monoclinic TiNb6Mn2 intermetallic in #12 by DFT (r2SCAN) → electric field gradient (EFG) V_zz at titanium nuclei 1.82 ×10²¹ V/m², Ti quadrupolar asymmetry parameter η_Q 0.86, abs(C_Q) for Ti 10.8 MHz, highest nuclear quadrupole resonance frequency of titanium 2.14 MHz, electric field gradient (EFG) V_zz at manganese nuclei -1.95 ×10²¹ V/m², Mn quadrupolar asymmetry parameter η_Q 0.96